Computed values

PBE predicts that Rh2AlH2 [I4/mmm] has a magnetic moment per atom of 0.0 μB per atom.
r2SCAN+rVV10 predicts that LaLuS3 [Cmcm] has a magnetic moment per atom of 0.0 μB per atom.
r²SCAN predicts that AcPdP [I41md] has a magnetic moment per atom of 0.0 μB per atom.
r²SCAN gives Cs2(ClO4)I [I-42m] a magnetic moment per atom of 0.0 μB per atom.
r²SCAN gives LiEuBeF5 [P3] (remark: the magnetic order is undecided) a magnetic moment per atom of 0.9 μB per atom.
r2SCAN+U predicts that Tl2MoCl6 [I4/mmm] has a magnetic moment per atom of 0.0 μB per atom.
r²SCAN gives wurtzite-kesterite Cu2ZnGeSe4 a magnetic moment per atom of 0.0 μB per atom.
r²SCAN gives K2LiPb6 [P-3m1] a magnetic moment per atom of 0.0 μB per atom.
PBE gives Co2CrGa [Fm-3m] a magnetic moment per atom of 0.8 μB per atom. Experiment gives Co2CrGa (Fm-3m) a saturation moment per atom of 0.752 μB (L2_1 Heusler).
r2SCAN+rVV10 gives Cs3TlV2O6F2 [P-3m1] a magnetic moment per atom of 0.0 μB per atom.
r²SCAN predicts that Cs2BaCeO4 [C2/m] has a magnetic moment per atom of 0.0 μB per atom.
r2SCAN+rVV10 predicts that CsPaS3 [R-3m] has a magnetic moment per atom of 0.0 μB per atom.
r2SCAN+rVV10 gives Cs3Rb3SeS2 [P-62m] a magnetic moment per atom of 0.0 μB per atom.
r2SCAN+rVV10 gives NaLiMg2As2 [P63mc] a magnetic moment per atom of 0.0 μB per atom.
r2SCAN+U gives CaNi4O8 [R-3m] a magnetic moment per atom of 0.0 μB per atom.
r2SCAN+rVV10 gives CsTiF4 [Pmma] a magnetic moment per atom of 0.0 μB per atom.